Calculated properties

1T-NbSe$_{2}$ by r2SCAN+rVV10 (remark: has imaginary modes) -> most negative vibrational frequency of the lattice -24 cm⁻¹, frequency of the highest phonon mode 313 cm⁻¹
Sc$_{4}$RhPd$_{2}$Au (space group R$\bar{3}$m) by DFT (r2SCAN) -> reflectivity at 450 nm 23 %, reflectivity at 550 nm 49 %, reflectivity at 633 nm 53 %, reflectivity at 650 nm 55 %
YFeNiSi$_{2}$ (space group I$\bar{4}$m2) by DFT (r2SCAN) -> bulk modulus K 128 GPa
La$_{2}$Si$_{2}$O$_{7}$ (space group C2/m), p-type carriers by r2SCAN + SOC -> 300 K Seebeck coefficient when doped to 1e+18 carriers per cubic centimeter 682 μV/K, 300 K Seebeck coefficient when doped to 1e+19 carriers per cubic centimeter 485 μV/K, 300 K Seebeck coefficient when doped to 1e+20 carriers per cubic centimeter 292 μV/K, 300 K Seebeck coefficient when doped to 1e+21 carriers per cubic centimeter 127 μV/K
Sc$_{5}$SbTe$_{5}$ (space group C2/m) by DFT (r2SCAN) -> heat of formation -1.36 eV per atom
W2CuPt (space group P4/mmm) by DFT (r2SCAN) -> lowest zone-centre optic mode frequency (negative when imaginary) 104.1 cm⁻¹, phonon resistivity ρ$_{ph}$ perpendicular to c at T = 300 K 21.69 micro-ohm cm, ρ$_{c}$ (phonon-limited, 300 K) 24.76 micro-ohm cm, dimensionless electron–phonon coupling λ$_{el}$-ph 0.806, electron mean free path at 300 K 4.060 nm
BaB$_{2}$S$_{4}$ (space group Cc) by DFT (r2SCAN) (remark: signs depend on the cell's orientation) -> linear electrooptic coefficient r21 (ionic term) 0.80 pm/V, linear electrooptic coefficient r62 (ionic term) 0.68 pm/V, linear electrooptic coefficient r13 (ionic term) 0.78 pm/V, linear electrooptic coefficient r11 (ionic term) -1.03 pm/V, linear electrooptic coefficient r51 (ionic term) 0.66 pm/V, linear electrooptic coefficient r53 (ionic term) -0.44 pm/V
TiNiRuGa (space group F$\bar{4}$3m) by DFT (r2SCAN) -> mass per unit volume 8.67 g/cm³
La$_{2}$MnIr$_{2}$ (space group Immm) by DFT (r2SCAN) -> zz component of the La electric-field-gradient tensor in its principal axis system 8.48 ×10²¹ V/m², abs(C$_{Q}$) for La 42.2 MHz, highest NQR transition frequency for La 9.02 MHz, zz component of the Mn electric-field-gradient tensor in its principal axis system 9.05 ×10²¹ V/m², EFG asymmetry parameter η at the Mn site 0.66
Ca$_{3}$Zn$_{2}$Sn$_{3}$ (space group Cmcm) by DFT (r2SCAN) -> interband imaginary permittivity ε″ at 3 eV 16, interband imaginary permittivity ε″ at 5 eV 5.3
BaPt$_{4}$Ga$_{2}$ (space group P4$_{2}$/mnm) by DFT (r2SCAN) -> 5d-projected local density of states at the Fermi level per eV per barium atom 0.36, 5d-projected local density of states at the Fermi level per eV per platinum atom 0.39, 4s-projected local density of states at the Fermi level per eV per gallium atom 0.13, 4p-projected local density of states at the Fermi level per eV per gallium atom 0.37
hexagonal Ru$_{7}$B$_{3}$(10$\bar{1}$0)/monoclinic ScTaO$_{4}$(010) stack by r2SCAN+rVV10 with HSE06 band edges (remark: this method failed a lab check: a barrier's change between two metals on one substrate) -> n-type SBH 1.77 eV, p-type SBH 4.02 eV
Y$_{7}$Co$_{2}$Te$_{2}$ (space group Imm2) by DFT (r2SCAN) -> magnitude of the spin contribution to the cobalt magnetic moment in the presence of SOC 1.38 μ_B
NaMgPO4 (space group Pnma) by DFT (r2SCAN) -> zz component of the Na electric-field-gradient tensor in its principal axis system 1.45 ×10²¹ V/m², EFG asymmetry parameter η at the Na site 0.29, abs(C$_{Q}$) for Na 3.64 MHz, highest NQR transition frequency for Na 1.85 MHz, zz component of the Mg electric-field-gradient tensor in its principal axis system 1.49 ×10²¹ V/m², EFG asymmetry parameter η at the Mg site 0.56
Ti$_{8}$O$_{13}$ (space group R$\bar{3}$) by GW (G0W0 from r2SCAN) -> quasiparticle renormalization factor Z at the VBM 0.59, Z factor at the conduction band edge 0.61
Li$_{2}$LaYS$_{4}$ (space group I$\bar{4}$m2) by r2SCAN-L -> onset of the high-absorption region (α ≥ 10/μm) 3.081 eV, spectral reflectance at 589 nm 20.34 %, optical constant n at 589 nm 2.643, k (589 nm) 0.000, optical constant n at 193 nm 2.462, k (193 nm) 1.510
CaAg4As2 (space group R-3m) by DFT (r2SCAN) -> average volume of calcium atoms by Bader partitioning 14.1 Å3, average volume of silver atoms by Bader partitioning 18.6 Å3, average volume of arsenic atoms by Bader partitioning 25.3 Å3
In$_{6}$Ga$_{2}$Bi (space group C2/m) by DFT (r2SCAN) -> mass per unit volume 7.39 g/cm³
Pd$_{9}$Al$_{2}$Cd (space group P$\bar{3}$m1), lattice parameters set to Pd$_{9}$CdIn$_{2}$ values by DFT (r2SCAN) -> lowest zone-centre optic mode frequency (negative when imaginary) -31.73 cm⁻¹
Ba2GeAs2 (space group P21/c), holes by HSE06 + SOC -> (S²σ/τ)_max at T = 300 K 5.6 ×10¹⁰ W/(m K² s), (S²σ/τ)_max at T = 600 K 15 ×10¹⁰ W/(m K² s), (S²σ/τ)_max at T = 900 K 20 ×10¹⁰ W/(m K² s)
InAl2As3 (space group Cc), O on As's site, site 4a at 0.14 0.09 0.39, in the growth that favours it most by r2SCAN+rVV10 with HSE06 band edges -> formation energy for E$_{F}$ in the middle of the band gap 2.51 eV
Sn(IO$_{3}$)$_{4}$ (space group P$\bar{1}$), Al$_{\mathrm{Sn}}$ center by r2SCAN+rVV10 with HSE06 band edges -> ZPL (e⁻ capture at q = 0) 3.36 eV, Franck–Condon shift for electron capture at charge 0 1.27 eV, mean phonon energy of the q → q − 1 electron-capture transition with q = 0 51 meV, S (Huang–Rhys, lower bound) for e⁻ capture at q = 0 25.0, classical electron capture barrier for charge state 0 0.87 eV, emission peak energy for radiative electron capture in charge state 0 2.09 eV
Sc$_{2}$Zn$_{3}$Sn (space group Fmmm) by DFT (r2SCAN) -> bandgap calculated with spin–orbit coupling (SOC) 0.00 eV
Sr$_{2}$MnReO$_{6}$ (space group Fm$\bar{3}$m), under 4 GPa pressure by BEEF-vdW (remark: doubtful) -> calculated band gap 0.00 eV